First-principles data

According to r2SCAN+rVV10, Bi₂MgSe₄ (space group Fd3̄m) has an average QTAIM atomic volume of Bi of 23.2 Å^3, an average QTAIM atomic volume of Mg of 7.3 Å^3 and an average QTAIM atomic volume of Se of 37.9 Å^3.
At the PBEsol level, wurtzite GaAs (space group P63mc) (+3% biaxial strain in the (11-20) plane) shows a wavenumber of the lowest-lying optical phonon at the Brillouin zone centre (negative if imaginary) of 57.09 cm^-1.
According to r2SCAN, Sr₃Cu₂TaO₉ (space group P3̄m1) has a Fermi-level DOS including spin-orbit effects of 0.35 per eV per atom.
At the r2SCAN level, Tl₆IO₁₂ (space group R3̄) shows a V/N of 14 Å³ per atom.